Simulation summary

TiCoCs2S4 (#70) was studied in r2SCAN+rVV10, where its field gradient Vzz (S) equals -4.06 ×10²¹ V/m², its field gradient's asymmetry (S) equals 0.94, its quadrupole coupling size (S) equals 6.82 MHz and its highest NQR line (S) equals 3.88 MHz.
Within DFT-r2SCAN, Ni11Sc3Si4 (#194) is found to have a field gradient Vzz (Sc) of -0.73 ×10²¹ V/m², a field gradient's asymmetry (Sc) of 0.91, a quadrupole coupling size (Sc) of 3.88 MHz and a highest NQR line (Sc) of 0.757 MHz.
Bi3MgBa2 (#62) was studied in r2SCAN+rVV10, where its field gradient Vzz (Mg) equals 0.58 ×10²¹ V/m², its field gradient's asymmetry (Mg) equals 0.75, its quadrupole coupling size (Mg) equals 2.81 MHz and its highest NQR line (Mg) equals 0.774 MHz.
Within DFT-r2SCAN, InPdZrSc (#99) is found to have a field gradient Vzz (In) of -10.3 ×10²¹ V/m², a field gradient's asymmetry (In) of 0.00, a quadrupole coupling size (In) of 193 MHz and a highest NQR line (In) of 32.1 MHz.
Within DFT-r2SCAN, La3TcO7 (Cmcm) is found to have a field gradient Vzz (Tc) of -8.55 ×10²¹ V/m², a field gradient's asymmetry (Tc) of 0.11, a quadrupole coupling size (Tc) of 26.7 MHz and a highest NQR line (Tc) of 4.44 MHz.
Within DFT-r2SCAN, KNa2PO3S (Cm) is found to have a field gradient Vzz (K) of 1.15 ×10²¹ V/m², a field gradient's asymmetry (K) of 0.38, a quadrupole coupling size (K) of 1.68 MHz, a highest NQR line (K) of 0.858 MHz, a field gradient Vzz (Na) of -0.97 ×10²¹ V/m² and a field gradient's asymmetry (Na) of 0.44.
Within r2SCAN+rVV10, InSrAs (#156) is found to have a field gradient Vzz (Sr) of 1.97 ×10²¹ V/m², a field gradient's asymmetry (Sr) of 0.00, a quadrupole coupling size (Sr) of 14.5 MHz, a highest NQR line (Sr) of 2.42 MHz, a field gradient Vzz (In) of -11.9 ×10²¹ V/m² and a field gradient's asymmetry (In) of 0.00.
Within DFT-r2SCAN, Pd2Ni2TiHf2As4 (#6) is found to have a field gradient Vzz (Ti) of -1.28 ×10²¹ V/m², a field gradient's asymmetry (Ti) of 0.51, a quadrupole coupling size (Ti) of 7.67 MHz and a highest NQR line (Ti) of 1.60 MHz.
Within r2SCAN+rVV10, AlSiS (#166) is found to have a field gradient Vzz (S) of -7.22 ×10²¹ V/m², a field gradient's asymmetry (S) of 0.00, a quadrupole coupling size (S) of 12.1 MHz and a highest NQR line (S) of 6.05 MHz.
Within r2SCAN+rVV10, SnHgAg2TeS3 (#8) is found to have a field gradient Vzz (Ag) of 6.57 ×10²¹ V/m², a field gradient's asymmetry (Ag) of 0.70, a field gradient Vzz (Sn) of -0.97 ×10²¹ V/m², a field gradient Vzz (Te) of -46.2 ×10²¹ V/m² and a field gradient's asymmetry (Te) of 0.71.
Pd2Ti (#139) was studied in DFT-r2SCAN, where its field gradient Vzz (Ti) equals 1.23 ×10²¹ V/m², its field gradient's asymmetry (Ti) equals 0.00, its quadrupole coupling size (Ti) equals 7.33 MHz and its highest NQR line (Ti) equals 1.57 MHz.
Within DFT-r2SCAN, ZnTi2N (#63) is found to have a field gradient Vzz (Zn) of 4.64 ×10²¹ V/m², a field gradient's asymmetry (Zn) of 0.10, a quadrupole coupling size (Zn) of 13.7 MHz, a highest NQR line (Zn) of 4.10 MHz, a field gradient Vzz (N) of -0.35 ×10²¹ V/m² and a field gradient's asymmetry (N) of 0.49.